Formula, Space group, Method, Average volume per atom [Å^3/atom]
Bi2O2Te, No. 139, r²SCAN, 20.3